Calculated properties

[r2SCAN] monoclinic NbVCo2Ge2 (No. 6): bulk over shear modulus = 1.88, longitudinal sound speed = 6.50 km/s, transverse sound speed = 3.63 km/s, mean sound speed = 4.04 km/s, Debye temperature = 494 K, minimum lattice thermal conductivity = 1.3 W/(m K)